Computed values

LaIrCuGa2 (space group P4/nmm); r²SCAN; optical absorption per unit volume of a small spherical particle in water between 400 and 700 nm 19 μm²/μm³; optical absorption per unit volume of a small spherical particle in water between 700 and 1350 nm 5.6 μm²/μm³
Zn2CoAsO6 (space group C2/c); r2SCAN+U; effective mass of electrons 4.30 m₀
rhodium silicide (space group P21/c), hole carriers; HSE06 + SOC; Seebeck coefficient S at T = 900 K and doping concentration 1e+18 cm⁻³ -11 μV/K; Seebeck coefficient S at T = 900 K and doping concentration 1e+19 cm⁻³ -9 μV/K; Seebeck coefficient S at T = 900 K and doping concentration 1e+20 cm⁻³ 4 μV/K; Seebeck coefficient S at T = 900 K and doping concentration 1e+21 cm⁻³ 56 μV/K
MnCo2ZnC (space group P4/mmm); r²SCAN; mass per unit volume 7.52 g/cm³
Au3InSn (space group Pmmn); r²SCAN; worst-axis ρ0λ 14.1 ×10⁻¹⁶ Ω m²
Be4GeSi2BC3N (space group R3m), (11-20) surface; r²SCAN; surface energy σ 2.10 J/m²
tetragonal yttrium niobate (space group I41/a), Mg substituting for Y (Mg_Y), defect formation energy minimized over growth conditions; r2SCAN with HSE06 band edges; formation energy with the Fermi level at midgap 0.74 eV
Rb2AcF6 (space group Immm); r²SCAN; 2p-projected electron count per F site in the occupied bands 5.6; F 2p-band center vs. EF (occupied states) -0.98 eV
CaBr2·6H2O (space group P321); r²SCAN (remark: signs depend on the cell's orientation); second-order NLO tensor element d11 0.23 pm/V
Ba2Mg6In3 (space group P-62m); r²SCAN; ħω_p (intraband, unscreened) 3.23 eV; minimum Drude plasma frequency over polarization directions 2.42 eV; lowest plasmon energy 9.94 eV; negative of the ratio of the real to the imaginary part of the permittivity at 633 nm 0.21; total solar absorptance of an opaque surface 38 %; daylight transmission at 10 nm thickness 29 %
Hf3TiGe7TcF32 (space group Cm); r2SCAN+rVV10 (remark: the magnetic order is undecided); highest magnetic moment on any atom 3.60 μB
CuV2Si2 (space group P4/mbm); r²SCAN; ΔHf -0.28 eV/atom